First-principles data

Ba2ZrO4 (001) covered by TiN (100)
functional: r2SCAN+rVV10
shortest interatomic distance across the interface: 2.21 Å
dipole potential step across the interface: 2.39 eV